Computed values

- Sc5 Si2 in C2/m: r2SCAN calculated electronic band gap 0.00 eV